[r²SCAN+rVV10] Nb2PdSe2S4 [C2/m], at 600 K: lattice thermal conductivity within one 100 nm grain (a) = 0.73 W/(m K), lattice thermal conductivity within one 100 nm grain (b) = 9.2 W/(m K), lattice thermal conductivity within one 100 nm grain (c) = 3.3 W/(m K)
[r2SCAN] Ca6N2Se3 [R-3c], at 600 K: lattice thermal conductivity within one 100 nm grain (a) = 1.1 W/(m K), lattice thermal conductivity within one 100 nm grain (b) = 1.1 W/(m K), lattice thermal conductivity within one 100 nm grain (c) = 1.8 W/(m K)